ordered Ge0.125Si0.875 (space group R3m) by DFT (r2SCAN) => mean atomic volume 20.4 Å^3/atom
Sc2WO6 (space group P42/mnm), Mg on Sc's site by r2SCAN with HSE06 band edges (remark: further charges may be stable) => ZPL position for electron capture by a center of charge 0 3.28 eV, lattice relaxation energy for electron capture by the 0 charge state 1.38 eV, mean phonon energy ħω for electron capture at q = 0 50 meV, lower-bound Huang-Rhys factor for capture of an electron by the defect with charge 0 27.6, classical barrier for nonradiative electron capture in the 0 charge state 0.66 eV, Eem (radiative e⁻ capture, initial charge 0) 1.90 eV
Zn0.9375Cd0.0625S0.5625Se0.4375/Ge heterojunction (substrate: Ge(110)) by HSE06 + SOC (remark: this method failed a lab check: barrier for electrons) => electron barrier from Zn0.9375Cd0.0625S0.5625Se0.4375 into Ge 0.040 eV
Ba2PCl (space group R-3m), electrons by HSE06 + SOC => max. power factor/τ (T = 300 K) 11 ×10¹⁰ W/(m K² s), max. power factor/τ (T = 600 K) 29 ×10¹⁰ W/(m K² s), max. power factor/τ (T = 900 K) 53 ×10¹⁰ W/(m K² s)
BaSrAl4O8 (space group Imm2), neutral O vacancy (site 2 of 3), 28-atom supercell by hybrid DFT (HSE06) => calculated maximum gap around the Fermi energy 4.057 eV, calculated energy gap between occupied and unoccupied states 4.057 eV
InGa4As4P (space group Imm2) by DFT (r2SCAN) => lowest optical-branch frequency at the BZ center (negative for an imaginary mode) 52.01 cm-1, directionally averaged lattice thermal conductivity κL at room temperature 19.14 W/m-K, average lattice thermal conductivity of the isotopically pure crystal at room temperature 19.38 W/m-K
La2Cu3Ga2 (space group C2/m) by DFT (r2SCAN) => ⟨V_Bader⟩(La) 23.9 Å3, ⟨V_Bader⟩(Cu) 17.9 Å3, ⟨V_Bader⟩(Ga) 22.6 Å3
Mg5CdZn4Sn2 (space group I4/mmm), (001) in-plane biaxial strain of +2.4% by PET-OMat-S (machine-learned potential) => lowest optical-branch frequency at the BZ center (negative for an imaginary mode) 27.51 cm-1
SrLaN (space group P4/nmm) by SG4 => mean atomic volume 29.4 Å^3/atom
V2CrNi (space group P4/mmm) by r2SCAN + SOC => V orbital moment for magnetization along the c axis -0.009 μ_B, Ni orbital moment for magnetization along the c axis 0.022 μ_B, orbital magnetic moment of vanadium with spins along the a axis -0.009 μ_B, orbital magnetic moment of nickel with spins along the a axis 0.023 μ_B
InAlS2 (space group C2/m) by r2SCAN+rVV10 => effective electron mass in the b direction 0.43 m0, me* (12° from [101]) 0.58 m0, me* (16° from [10−1]) 0.96 m0
Ti2CGe MAX phase by WC => electronic DOS in a window of about ±0.2 eV centered on the Fermi energy 0.389 states/eV per atom
Sc2AgGa (space group Fm-3m) by r2SCAN+rVV10 => electronic DOS in a window of about ±0.2 eV centered on the Fermi energy 0.619 states/eV per atom, Fermi velocity averaged over the Fermi surface 3.310 10⁵ m/s
Ba4CaZr5O15 (space group P4/m) by hybrid DFT (HSE06) => calculated E_gap with SO coupling 4.69 eV
CsSn2VF8 (space group P-1) by r2SCAN+U => Cs 5p electron count per atom (filled states) 6.0, barycentre of the filled part of the Cs 5p band referenced to the valence band edge Ev -7.31 eV, Sn 5s electron count per atom (filled states) 1.7, barycentre of the filled part of the Sn 5s band referenced to the valence band edge Ev -3.64 eV, Sn 5p electron count per atom (filled states) 0.9, barycentre of the filled part of the Sn 5p band referenced to the valence band edge Ev -4.01 eV
CuUF6 (space group P-1) by r2SCAN+U => valence band effective density of states Nv at room temperature 4.3e+20 per cm³, valence-band separation Ev1 − Ev2 within the VBM spin channel 0.48 eV, energy offset to the valence-band maximum of the other spin channel 1.67 eV
Hf3Pt/amorphous Al2O3 gate stack by DFT (r2SCAN) (remark: a learned potential made the glass) => separated-electrode WF 3.52 eV, ideal work of separation with unrelaxed surfaces 3.45 J/m²
Sc2Pt4AlSn (space group Amm2) by DFT (r2SCAN) => nearest-neighbour Pt–Al distance 2.58 Å, nearest-neighbour Pt–Sn distance 2.65 Å, nearest-neighbour Sc–Pt distance 2.83 Å
CsRb2VSe3S (space group Cmc21) by r2SCAN+rVV10 => mass per unit volume 3.77 g/cm^3, ΔE vs. competing phases 64 meV/atom, E_coh 3.59 eV per atom
VCrBC (space group Cmcm) by DFT (r2SCAN) => mass per unit volume 6.05 g/cm^3, ΔE vs. competing phases -6 meV/atom, E_coh 6.02 eV per atom, total density of states (TDOS) at EF 0.47 per eV per atom
Cu2HgSnTe3S(11-1) slab (space group Cm), top layer Cu, then Te and, on the other side, top layer Te, then Sn by r2SCAN+rVV10 => averaged surface energy E_surf 0.53 J/m², azimuthally averaged mean surface stress (tensile > 0) 0.5 N/m
LiTl3Pa2Se6 (space group C2/m) by r2SCAN+rVV10 => Se 4p electron count per atom (filled states) 4.5, barycentre of the filled part of the Se 4p band referenced to the valence band edge Ev -2.99 eV
LaFe2Al2B (space group P4/mmm) by DFT (r2SCAN) => nearest-neighbour Fe–B distance 2.03 Å, nearest-neighbour Fe–Al distance 2.49 Å, nearest-neighbour La–B distance 2.89 Å
rhombohedral BaTiO3 (space group R3m), electrons by PBEsol on HSE06 bands + SOC => high-energy cut-off of the phonon spectrum 94 meV